DFT results

According to MACE-MPA-0 (machine-learned potential), ordered Cd0.25Hg0.25Zn0.5S0.75Se0.25 [Cm] has a formation energy per atom of -0.58 eV atom⁻¹.
According to HSE, Ca3Ga2Hf2SiO12 [I4_1/acd] has a formation energy per atom of -3.05 eV atom⁻¹.
At the HSE level, Pd2InAl [P4/mmm] shows a formation energy per atom of -0.89 eV atom⁻¹.
According to r²SCAN, Co2Zn [I4/mmm] has a formation energy per atom of 0.01 eV atom⁻¹.
At the MS-PBEl level, LiHfRh4Zn2 [P4/mmm] (remark: doubtful: it includes the strain energy of another functional's geometry) shows a formation energy per atom of -0.55 eV atom⁻¹.
At the mBEEF level, CoFe [C2/m] (remark: doubtful: it includes the strain energy of another functional's geometry) shows a formation energy per atom of 0.18 eV atom⁻¹.
According to LDA, Al6NP4As [P3m1] (remark: doubtful: it includes the strain energy of another functional's geometry) has a formation energy per atom of -0.61 eV atom⁻¹.
According to mBEEF, TiNb2WN4 [Pmm2] has a formation energy per atom of -1.05 eV atom⁻¹.
According to r²SCAN, Sc2Ag2Ga3 [Cmcm] has a formation energy per atom of -0.39 eV atom⁻¹.
At the r²SCAN level, LiLuRhSb [F-43m] shows a formation energy per atom of -0.91 eV atom⁻¹.
According to r²SCAN, Sc8FeCo2 [C2/m] has a formation energy per atom of -0.05 eV atom⁻¹.
According to r²SCAN, Sc4ZrO [C2/c] has a formation energy per atom of -1.05 eV atom⁻¹.